Computed values

compound & symmetry & functional & volume [Å³/atom] \\
\hline
MoRuGe & F-43m & r²SCAN & 16.7 \\
LiVO3 & R3c & r²SCAN & 9.4 \\